Simulation summary

When BaGaLi₂ (space group R3̄m) (using the BaCu₂Ga cell parameters) is calculated with DFT (PBEsol), the electronic DOS in a window of about ±0.2 eV centered on the Fermi energy is 0.629 states/eV per atom and the Fermi velocity averaged over the Fermi surface is 4.315 10⁵ m/s. When SnTi₂ (space group P6₃/mmc) (+3% biaxial strain in (0001), no Poisson relaxation) is calculated with r2SCAN+SOC, the electronic DOS in a window of about ±0.2 eV centered on the Fermi energy is 0.549 states/eV per atom, the strain energy is 30.72 meV/atom and the mean in-plane stress (negative in compression) is 8.362 GPa. We ran AM05 on NiRhRu₄ (space group P3m1) and found that its electronic DOS in a window of about ±0.2 eV centered on the Fermi energy is 1.044 states/eV per atom. When AgAlPtRu (space group F4̄3m) is calculated with LDA (VWN), the electronic DOS in a window of about ±0.2 eV centered on the Fermi energy is 1.255 states/eV per atom, the Fermi velocity averaged over the Fermi surface is 2.252 10⁵ m/s, the DOS spin polarization near E_F is -11.03 % and the largest on-site spin moment is 0.349 μ_B. When CuPd₅ (space group Cmmm) ((001) biaxial strain, ε = -0.75%) is calculated with DFT-LDA, the electronic DOS in a window of about ±0.2 eV centered on the Fermi energy is 1.431 states/eV per atom. We ran r2SCAN meta-GGA on BiLiMn (space group P4/nmm) (using the LiMnSb cell parameters) and found that its electronic DOS in a window of about ±0.2 eV centered on the Fermi energy is 0.359 states/eV per atom, its DOS spin polarization near E_F is -62.89 % and its largest on-site spin moment is 4.569 μ_B. We ran DFT-LDA on CuRh₅ (space group P4/mmm) and found that its electronic DOS in a window of about ±0.2 eV centered on the Fermi energy is 1.340 states/eV per atom. We ran r2SCAN+SOC on Ge₂Sn (space group I4₁/amd) and found that its electronic DOS in a window of about ±0.2 eV centered on the Fermi energy is 0.044 states/eV per atom. When Au₂GePdSr (space group Imm2) is calculated with rVV10, the electronic DOS in a window of about ±0.2 eV centered on the Fermi energy is 0.464 states/eV per atom. We ran DFT (PBEsol) on AgFeNi₅Pt (space group P4/mmm) and found that its electronic DOS in a window of about ±0.2 eV centered on the Fermi energy is 1.120 states/eV per atom, its DOS spin polarization near E_F is -62.07 %, its G_Hill is 81.17 GPa, its modulus of elasticity (Hill average) is 215.9 GPa, its elastic modulus C11 is 294.1 GPa and its elastic modulus C12 is 166.8 GPa. When HfMo₂N (space group P4/nmm) is calculated with DFT (PBEsol), the electronic DOS in a window of about ±0.2 eV centered on the Fermi energy is 0.503 states/eV per atom. We ran r2SCAN-L on NiCu2Pt (space group P4/mmm) (on the lattice of NiCu2In) and found that its electronic DOS in a window of about ±0.2 eV centered on the Fermi energy is 1.250 states/eV per atom, its Fermi velocity averaged over the Fermi surface is 2.692 10⁵ m/s and its largest on-site spin moment is 0.022 μ_B.